Simulation summary

Task: estimate the r2SCAN+rVV10 shifted to the HSE06 gap result for C16H10Fe4O12S4 in P-1, No. 2.
Answer: refractive index in the long-wavelength limit 1.95, optical dielectric constant 3.81, refractive index at a wavelength of 589 nm 2.04, Δn(λ → ∞) 0.081, Δn at 589 nm 0.159 and constringence 12

Q: What does r2SCAN shifted to the HSE06 gap give for ZnTa2O6 (zinc tantalate) in C2/m, No. 12?
A: The refractive index in the long-wavelength limit is 2.02, the optical dielectric constant is 4.10, the refractive index at a wavelength of 589 nm is 2.06, the Δn(λ → ∞) is 0.167, the Δn at 589 nm is 0.179 and the constringence is 40.

Q: What does r2SCAN+rVV10 shifted to the HSE06 gap give for UHTe2 in R3m?
A: The refractive index in the long-wavelength limit is 4.16, the optical dielectric constant is 17.3, the refractive index at a wavelength of 589 nm is 3.73, the Δn(λ → ∞) is 0.988, the Δn at 589 nm is 0.696 and the direct-transition absorption onset at α = 1 × 10⁴ cm⁻¹ is 0.87 eV.

Task: estimate the r2SCAN+U shifted to the HSE06 gap result for CrLi3Mn2O6 in C2/m, No. 12.
Answer: refractive index in the long-wavelength limit 2.07, optical dielectric constant 4.28, refractive index at a wavelength of 589 nm 2.14, Δn(λ → ∞) 0.295, Δn at 589 nm 0.351 and direct-transition absorption onset at α = 1 × 10⁴ cm⁻¹ 2.59 eV

Q: What does r2SCAN+rVV10 shifted to the HSE06 gap give for C6H6AgLiN4 in P21/c?
A: The refractive index in the long-wavelength limit is 1.64, the optical dielectric constant is 2.70, the refractive index at a wavelength of 589 nm is 1.67, the Δn(λ → ∞) is 0.072, the Δn at 589 nm is 0.071 and the constringence is 34.

Task: estimate the r2SCAN shifted to the HSE06 gap result for Mg2Na3S6U in C2/m, No. 12.
Answer: refractive index in the long-wavelength limit 2.19, optical dielectric constant 4.78, refractive index at a wavelength of 589 nm 2.29, Δn(λ → ∞) 0.099, Δn at 589 nm 0.126 and constringence 15

Task: estimate the r2SCAN+rVV10 shifted to the HSE06 gap result for Br3ClPtRb2 in Amm2, No. 38.
Answer: refractive index in the long-wavelength limit 1.78, optical dielectric constant 3.16, refractive index at a wavelength of 589 nm 1.82, Δn(λ → ∞) 0.203, Δn at 589 nm 0.231 and constringence 26

Task: estimate the r2SCAN shifted to the HSE06 gap result for AgZn2InS4 in I-42m.
Answer: refractive index in the long-wavelength limit 2.38, optical dielectric constant 5.67, refractive index at a wavelength of 589 nm 2.58, Δn(λ → ∞) 0.019, Δn at 589 nm 0.012 and direct-transition absorption onset at α = 1 × 10⁴ cm⁻¹ 2.22 eV